Computed values

formula & symmetry & method & result & experiment \\
\hline
P2S3 & Pmn21 & DFT-HSE06 & calculated E$_g$ (direct) 3.30 eV; calculated band-gap energy (incl. SOC) 3.18 eV & - \\
RbTl$_2$NbBr$_8$ (rubidium thallium niobium bromide) & P2/m, monoclinic & DFT-HSE06 & calculated E$_g$ (direct) 1.18 eV; calculated band-gap energy (incl. SOC) 1.10 eV; calculated spin-orbit-corrected direct band-gap energy 1.17 eV & - \\
Li3Cu2FeO6 & C2/m & DFT-HSE06 & calculated E$_g$ (direct) 2.21 eV & - \\
Gd2S3-type Y$_2$O$_3$ & - & DFT-r2SCAN & calculated E$_g$ (direct) 3.30 eV & Y2O3 (Ia-3): band gap 5.6 eV (approximate) \\